{"compound": "Au2Na4O", "space_group": "#129", "system": "(101) facet", "method": "r2SCAN meta-GGA", "surface energy per unit area [J/m²]": 0.37}
{"compound": "CaMoN2O", "space_group": "#1", "method": "r2SCAN shifted to the HSE06 gap", "static refractive index n(0)": 2.92, "electronic dielectric constant": 8.53, "optical constant n at 589 nm": 3.43, "birefringence in the long-wavelength limit": 0.268, "refractive-index anisotropy at 589 nm": 0.589, "photon energy hν at the 1 per micron onset of direct absorption [eV]": 2.08}
{"compound": "K2PuNb3O12", "space_group": "R-3m", "method": "r2SCAN meta-GGA", "magnetic moment per atom [μB per atom]": 0.00}
{"compound": "CrO4Y", "space_group": "#98", "method": "HSE06 hybrid DFT", "electronic dielectric constant": 4.04, "refractive index (RI)": 2.01, "birefringence": 0.216, "sub-bandgap reflectance": 0.113, "electronic polarisability [Å³ per formula unit]": 9.50}
{"compound": "Ga2Se2Te", "space_group": "#109", "system": "point defect Pr_Ga, under the most favorable growth conditions for the defect", "method": "r2SCAN+rVV10 with HSE06 band edges", "defect formation enthalpy with the Fermi energy at midgap [eV]": 1.83}
{"compound": "Ag2CoPdF6", "space_group": "P-1", "method": "r2SCAN+U", "⟨q_Bader⟩(Ag) [e]": 0.77, "⟨q_Bader⟩(Co) [e]": 1.56, "⟨q_Bader⟩(Pd) [e]": 1.11, "⟨q_Bader⟩(F) [e]": -0.70}
{"compound": "O5PW", "space_group": "#19", "method": "r2SCAN+U", "depth of the opposite-spin VBM below the overall VBM [eV]": 2.83, "absolute difference between majority- and minority-spin CBM energies [eV]": 0.17}
{"compound": "W2Co3PtNi2", "space_group": "Pmm2", "method": "MACE-MPA-0 (machine-learned potential)", "Hill-averaged shear modulus G_H [GPa]": 122.7, "E_VRH [GPa]": 316.4, "Hill-averaged Poisson ratio": 0.289, "polycrystalline longitudinal sound velocity [km s⁻¹]": 5.383, "shear sound speed (polycrystalline) [km s⁻¹]": 2.933, "Debye temperature derived from elastic moduli [K]": 420.1}
{"compound": "GeNaO5Te", "space_group": "#15", "method": "r2SCAN meta-GGA", "⟨q_Bader⟩(Na) [e]": 0.90, "⟨q_Bader⟩(Ge) [e]": 2.45, "⟨q_Bader⟩(Te) [e]": 2.95, "⟨q_Bader⟩(O) [e]": -1.26}
{"compound": "MoO12P2Zr2", "space_group": "#60", "method": "r2SCAN meta-GGA", "percentage lattice strain Δa/a at 1% volume dilatation": 0.60, "per cent change in b-axis length for a unit-cell volume change of 1 per cent": 0.24, "percentage change in lattice constant c for a volume change of 1%": 0.16}
{"compound": "Bi2Cs2RbTl", "space_group": "#72", "method": "r2SCAN+rVV10 shifted to the HSE06 gap", "refractive index n_a at 589 nm": 3.41, "refractive index for 589 nm light polarised parallel to the b-axis": 2.92, "refractive index at 589 nm for light polarized along c": 4.83}
{"compound": "CeGeIr", "space_group": "#62", "method": "r2SCAN meta-GGA", "magnetic moment per atom [μB per atom]": 0.29}
{"compound": "Ba2N3V", "space_group": "#64", "system": "free carriers (electrons)", "method": "r2SCAN+SOC", "Seebeck coefficient α for a doping density of 1e+18/cm³ at 600 K [μV K⁻¹]": -609, "Seebeck coefficient α for a doping density of 1e+19/cm³ at 600 K [μV K⁻¹]": -411, "Seebeck coefficient α for a doping density of 1e+20/cm³ at 600 K [μV K⁻¹]": -224, "Seebeck coefficient α for a doping density of 1e+21/cm³ at 600 K [μV K⁻¹]": -85}
{"compound": "B6CrInO18Sr6", "space_group": "#148", "method": "r2SCAN+U", "average on-site harmonic force constant for strontium [N/m]": 119, "average on-site harmonic force constant for indium [N/m]": 263, "average on-site harmonic force constant for chromium [N/m]": 386, "average on-site harmonic force constant for boron [N/m]": 615, "average on-site harmonic force constant for oxygen [N/m]": 306}
{"compound": "Bi4In3Mg2", "space_group": "#12", "method": "r2SCAN+rVV10", "remark": "elastically unstable", "elastic constant C11 [GPa]": 50.3, "elastic constant C12 [GPa]": 15.8, "elastic constant C13 [GPa]": 34.7, "elastic constant C22 [GPa]": 70.9, "elastic constant C23 [GPa]": 28.5, "elastic constant C33 [GPa]": 41.2}
{"compound": "Ba2Zn2Bi2O", "space_group": "P63/mmc", "system": "neutral O vacancy, O-rich", "method": "r2SCAN+rVV10", "E_f [eV]": 4.15}
{"compound": "Au3Ge4La2Pt", "space_group": "#115", "method": "r2SCAN meta-GGA", "product of resistivity and electron mean free path along the least favourable axis [×10⁻¹⁶ Ω m²]": 26.9}
{"compound": "Ba4P4Ti", "space_group": "#218", "method": "r2SCAN and r2SCAN+rVV10", "highest polar LO phonon frequency [cm^-1]": 395}
{"compound": "HfSnS2Te2", "space_group": "P-3m1", "system": "-2% biaxial strain in the (0001) plane", "method": "HSE06+D3(BJ)", "mean density of states in a window of roughly ±0.2 eV centred on E_F [states/eV per atom]": 0.148}
{"compound": "F5O7V6", "space_group": "#1", "method": "r2SCAN+U and HSE06", "largest longitudinal piezoelectric stress constant [C/m²]": 0.65, "maximum longitudinal piezoelectric strain coefficient [pC/N]": 3.1, "max. piezo charge constant d (shear mode) [pC/N]": 4.3, "magnitude of the piezoelectric charge constant under hydrostatic pressure [pC/N]": 1.2, "maximum g_33 over all directions [mV m/N]": 17.0, "highest electromechanical coupling constant K² (thickness mode) [%]": 0.7}
{"compound": "AuSb2Sn2", "space_group": "#55", "method": "r2SCAN+rVV10", "abs. cross section per particle volume (small sphere in water, 400–700 nm) [μm²/μm³]": 8.3, "abs. cross section per particle volume (small sphere in water, 700–1350 nm) [μm²/μm³]": 2.5}
{"compound": "Cl3CuZn", "space_group": "#36", "method": "RS-DDH", "calculated bandgap [eV]": 4.10}
{"compound": "LaPdGa2Si", "space_group": "I4mm", "method": "SCAN", "calculated bandgap [eV]": 0.00}
{"compound": "Sc2In", "space_group": "P63/mmc", "method": "r2SCAN meta-GGA", "ΔE_f [eV/atom]": -0.48}
{"compound": "C8HCsN4O2", "space_group": "#2", "system": "p-type carriers", "method": "r2SCAN+SOC", "largest ratio of power factor to scattering time at room temperature [×10¹⁰ W/(m K² s)]": 9.8, "largest ratio of power factor to scattering time at 600 K [×10¹⁰ W/(m K² s)]": 16, "largest ratio of power factor to scattering time at 900 K [×10¹⁰ W/(m K² s)]": 17}
{"compound": "Zr3Zn4Al2", "space_group": "C2/m", "method": "r2SCAN meta-GGA", "modulus of rigidity (G) [GPa]": 86.0, "Young's modulus E [GPa]": 207, "negative ratio of transverse to axial strain": 0.20, "ρ [g/cc]": 6.28, "bulk modulus (K) [GPa]": 116, "universal elastic anisotropy index": 0.22}
{"compound": "Hf3NiPd3As4", "space_group": "Pm", "method": "r2SCAN meta-GGA", "average Bader volume of Hf [Å^3]": 13.7, "average Bader volume of Ni [Å^3]": 12.9, "average Bader volume of Pd [Å^3]": 18.0, "average Bader volume of As [Å^3]": 20.9}
{"compound": "chalcopyrite GeN2Zn", "method": "DD-RSH-CAM with spin-orbit coupling", "calculated bandgap [eV]": 3.48, "expt.": "GeN2Zn (orthorhombic, Pna21): band gap 3.3 eV"}
{"compound": "AsAu2PSr2", "space_group": "#187", "method": "r2SCAN meta-GGA", "a [angstrom]": 4.419, "unit-cell parameter c [angstrom]": 8.504, "ρ [g/cc]": 7.794, "average distance from each atom to its closest neighbor [angstrom]": 2.801}
{"compound": "NiRh", "space_group": "#12", "method": "r2SCAN meta-GGA", "number of electrons in occupied 3d states per Ni atom": 8.7, "barycentre of the filled part of the Ni 3d band referenced to the Fermi energy [eV]": -2.23, "number of electrons in occupied 4d states per Rh atom": 8.3, "barycentre of the filled part of the Rh 4d band referenced to the Fermi energy [eV]": -2.99}
{"compound": "MgPdSn", "space_group": "#189", "method": "r2SCAN meta-GGA", "reflectance dip wavelength [nm]": 670, "reflectance at the dip [%]": 54}
{"compound": "ScNi4P3", "space_group": "P4/mmm", "method": "r2SCAN, for the best-conducting or the mean polarisation", "remark": "above a zero of ε1 at 1.55 eV that is too damped to count", "energy of the lowest-lying plasmon mode for the most conducting or the mean polarization [eV]": 20.55}